DFT results

Ag8TeSe2 [Cm, #8] by r2SCAN → formation energy relative to the convex hull 60 meV per atom, E_coh 2.79 eV/atom, D(EF) 0.08 per eV per atom, unrenormalized Sommerfeld coefficient γ0 2.1 mJ/(mol K²), density 8.27 g/cm^3, DFT+SOC formation energy -0.037 eV/atom
SrInP [Pnma, #62] by r2SCAN+rVV10 → formation energy relative to the convex hull 20 meV per atom, E_coh 3.62 eV/atom, D(EF) 0.08 per eV per atom, unrenormalized Sommerfeld coefficient γ0 0.57 mJ/(mol K²), density 4.73 g/cm^3
La2Pd6Si [Immm, #71] by r2SCAN → formation energy relative to the convex hull 15 meV per atom, E_coh 5.01 eV/atom, D(EF) 0.24 per eV per atom, unrenormalized Sommerfeld coefficient γ0 5.13 mJ/(mol K²), density 9.25 g/cm^3
LaMgSb2 [P4/nmm, #129] by r2SCAN+rVV10 → formation energy relative to the convex hull 62 meV per atom, E_coh 3.83 eV/atom, D(EF) 0.35 per eV per atom, unrenormalized Sommerfeld coefficient γ0 3.32 mJ/(mol K²), density 6.05 g/cm^3, DFT+SOC formation energy -0.923 eV/atom
MgAgAu2Zn2 [P-3m1, #164] by r2SCAN → formation energy relative to the convex hull 0.0 meV per atom, E_coh 2.72 eV/atom, D(EF) 0.24 per eV per atom, unrenormalized Sommerfeld coefficient γ0 3.36 mJ/(mol K²), density 11.08 g/cm^3, DFT+SOC formation energy -0.328 eV/atom
MgCu5 [C2/m, #12] by r2SCAN → formation energy relative to the convex hull 50 meV per atom, E_coh 3.54 eV/atom, D(EF) 0.29 per eV per atom, unrenormalized Sommerfeld coefficient γ0 4.08 mJ/(mol K²), density 7.63 g/cm^3
Ti2Te [C2/m, #12] by r2SCAN → formation energy relative to the convex hull 33 meV per atom, E_coh 4.44 eV/atom, D(EF) 0.62 per eV per atom, unrenormalized Sommerfeld coefficient γ0 4.38 mJ/(mol K²), density 5.97 g/cm^3, DFT+SOC formation energy -0.551 eV/atom
CaIr2In9 [P6/mmm, #191] by r2SCAN → formation energy relative to the convex hull 46 meV per atom, E_coh 3.45 eV/atom, D(EF) 0.29 per eV per atom, unrenormalized Sommerfeld coefficient γ0 8.3 mJ/(mol K²), density 8.37 g/cm^3, DFT+SOC formation energy -0.287 eV/atom
CaLa5Te6 [C2/m, #12] by r2SCAN+rVV10 → formation energy relative to the convex hull 17 meV per atom, E_coh 5.04 eV/atom, D(EF) 0.54 per eV per atom, unrenormalized Sommerfeld coefficient γ0 15.4 mJ/(mol K²), density 6.21 g/cm^3, DFT+SOC formation energy -1.832 eV/atom
Sr2CaRh [Cmcm, #63] by r2SCAN+rVV10 → formation energy relative to the convex hull 36 meV per atom, E_coh 3.16 eV/atom, D(EF) 0.62 per eV per atom, unrenormalized Sommerfeld coefficient γ0 5.84 mJ/(mol K²), density 3.84 g/cm^3
Zr4Co2In5 [P2/m, #10] by r2SCAN → formation energy relative to the convex hull 0.0 meV per atom, E_coh 4.42 eV/atom, D(EF) 0.34 per eV per atom, unrenormalized Sommerfeld coefficient γ0 8.7 mJ/(mol K²), density 7.86 g/cm^3
ReCl5 [P21/c] by r2SCAN+rVV10 → formation energy relative to the convex hull 0.0 meV per atom, E_coh 3.28 eV/atom, D(EF) 0.49 per eV per atom, unrenormalized Sommerfeld coefficient γ0 1.38 ×10⁻⁴ k_B/K per atom, density 4.13 g/cm^3, DFT+SOC formation energy -0.852 eV/atom; vs expt.: density = 3.98 g/cm³, formation enthalpy = -89 kcal/mol (single crystal, 298 K)